formula	symmetry	system	theory	remark	result
IrOsTi3	No. 12	-	GGA-PBEsol	-	modulus of rigidity 101 GPa; Young's modulus of elasticity 265 GPa
Sb2SeTe2	No. 10	isolated sheet, 1 layer	HSE06+D3	-	cleavage energy 0.25 J m-2
Co2Ge2Lu	No. 139	-3% uniaxial strain along [001]	GGA-PBEsol	-	lowest ω_opt(Γ) (< 0 if imaginary) 110.8 cm-1
AlSeI	Pca21	-	r2SCAN+rVV10	-	main component Vzz of the EFG tensor at I 50.9 ×10²¹ V/m²; EFG asymmetry parameter η at the I site 0.05; I quadrupolar coupling constant CQ (absolute value) 847 MHz; highest zero-field quadrupole resonance frequency of the I nuclei 254 MHz
Hg2O7Sb2 pyrochlore	-	-	r²SCAN	-	minimum Sb–O interatomic distance 1.98 Å; minimum Hg–O interatomic distance 2.25 Å
MgSiN2(100) (β-NaFeO2 structure) covered by Cu(111)	-	-	r2SCAN+rVV10	this method failed its lab check	work of interfacial separation per unit area 1.79 J m-2; work of adhesion (lesser of the work of separation and twice the metal surface energy) 1.79 J m-2; contact angle 92 °
Ag3AuPdSn	No. 1	-	PET-OMat-S (machine-learned potential)	-	bulk modulus 97 GPa
AlN	No. 225	interstitial Al, in the growth that favours it most	r2SCAN with HSE06 band edges	further charges may be stable	formation energy for EF in the middle of the band gap 11.99 eV